DFT results

| compound | symmetry | system | theory | remark | result |
|---|---|---|---|---|---|
| LuCu | Cmcm | - | r2SCAN+rVV10 | - | mean atomic volume 19.4 A^3/atom |
| Cr/InAlAs2(001) interface | - | - | r2SCAN with HSE06 band edges | this method failed a lab check: a barrier's change between two contacts on one III–V crystal; this method failed a lab check: a barrier's change between two nitrides or other such compounds on Si or Ge | electron Schottky barrier 0.63 eV; hole Schottky barrier 0.73 eV |
| ordered BaTe0.75Se0.25 | Pmmm, No. 47 | - | r2SCAN+rVV10 | - | occupation n_4p per Se atom 5.5; Se 4p-band center vs. VBM (occupied states) -1.11 eV |
| rock-salt ScN | Fm-3m | Na substituting for Sc, 1 in 16 | PBEsol | - | density of states within about 0.4 eV of the Fermi energy 0.244 states/eV per atom |
| C28H32B2N8O2S4U | P-1, No. 2 | - | r2SCAN + SOC | - | valence-band spin splitting Δv 0.00 meV; spin-splitting parameter α of the valence band 0.00 eV Å; conduction-electron spin splitting 0.00 meV; conduction-band spin-splitting coefficient α 0.00 eV Å |
| MoTe2 monolayer contacted by WSi2(110) | - | - | r2SCAN+rVV10 | - | Wad (unrelaxed) 0.974 J/m²; interlayer distance 2.79 Å; contact work function 4.32 eV |
| Nd3S2Cl5 | P21/c | - | HSE06 | 4f levels left out | calculated electronic band gap 4.19 eV |
| B4VW | Pmmm, No. 47 | - | HISS+SOC | - | density of states within about 0.2 eV of the Fermi energy 0.284 states/eV per atom |
| As2Se3TeY6 | C2/m, No. 12 | - | r2SCAN+rVV10 | - | average Bader volume of Y 16.1 Å3; average Bader volume of As 33.3 Å3; average Bader volume of Te 37.7 Å3; average Bader volume of Se 32.4 Å3 |
| Co2HfIn | P4/mmm, No. 123 | - | r²SCAN | - | mean ε2 over 800–2500 nm (interband only, no Drude term) 14 |
| a-B0.589N0.411:H (27 at.% H, density 2.656 g/cm³) | - | - | r2SCAN+rVV10 | a learned potential made the glass | Young's modulus of elasticity 400 GPa; ⟨CN⟩ 4.03; avg. bond length 1.579 Å; formation energy per atom -0.444 eV per atom; P 19 GPa |
| Hf0.9Dy0.1O1.95 on 4H-SiC | - | - | r²SCAN | a learned potential made the glass | density ρ of the insulating film 8.918 g/cm^3; electronic contribution to the insulator's dielectric constant 4.098 |
| Cl6KUV | P-31c, No. 163 | - | r2SCAN+U+rVV10 | - | absolute local spin moment on U including SOC 2.60 μ_B; absolute local spin moment on V including SOC 2.51 μ_B; total spin moment M_spin with spin–orbit coupling (SOC) 5.90 μB per formula unit |
| B2K2O6Zr | R-3m, No. 166 | substitutional Sr impurity at the K site, 1 in 8 | HSE06 | doubtful: it includes the strain energy of another functional's geometry | substitution energy E_sub 0.41 eV |
| HgPb4S2Se3 | R3m, No. 160 | - | optB88-vdW | doubtful | reciprocal of the direction-averaged inverse hole effective mass 0.206 m_0 |
| Bi2GeO5 | Cmc21, No. 36 | +1.5% biaxial strain in the (100) plane, other dimensions held | r²SCAN | - | lowest zone-center optical phonon frequency (negative if imaginary) 56.26 cm-1; ⟨ε∞⟩ 4.752; polarization-averaged long-wavelength refractive index 2.180 |
| Li3Sn | Fm-3m, No. 225 | - | OFR2 | - | density of states within about 0.2 eV of the Fermi energy 0.331 states/eV per atom; average electron speed at the Fermi level 7.981 10⁵ m/s |
| Au2CaZn3 | P6/mmm, No. 191 | - | r²SCAN | - | single-crystal elastic constant C11 126 GPa; single-crystal elastic constant C12 56.7 GPa; single-crystal elastic constant C13 71.4 GPa; single-crystal elastic constant C33 187 GPa; single-crystal elastic constant C44 33.7 GPa |
| ordered KBr0.2Cl0.8 | C2/m, No. 12 | - | r2SCAN+rVV10 | - | bulk modulus B 20 GPa |
| CsCa(N3)3·H2O | P-1, No. 2 | electron carriers | r2SCAN + SOC | - | absolute Seebeck coefficient S(T = 600 K) at doping level N = 1e+18 cm⁻³ -695 μV/K; absolute Seebeck coefficient S(T = 600 K) at doping level N = 1e+19 cm⁻³ -496 μV/K; absolute Seebeck coefficient S(T = 600 K) at doping level N = 1e+20 cm⁻³ -297 μV/K; absolute Seebeck coefficient S(T = 600 K) at doping level N = 1e+21 cm⁻³ -96 μV/K |
| AgAsGa2Se2 | I-4m2, No. 119 | - | r2SCAN and r2SCAN+rVV10 | - | static relative permittivity 12.0 |
| Cs(NH3)2Se | Cmcm | - | r2SCAN+rVV10 | - | energy cost of exfoliation per unit area (ΔE_exf) 34.9 meV/Å²; E_exfoliation 86 meV per atom; exfoliation energy without layer relaxation 44.4 meV/Å²; work function of the layer 1.77 eV; single-layer thickness (outermost atoms, center to center) 5.71 Å |
| a-B0.663C0.337:H (17 at.% H, density 2.052 g/cm³) | - | - | r2SCAN+rVV10 | a learned potential made the glass | P 0.2 GPa |
| TiNi/GaP(110) interface | - | - | r2SCAN with HSE06 band edges | this method failed its lab check | electron Schottky barrier 1.11 eV; hole Schottky barrier 1.13 eV |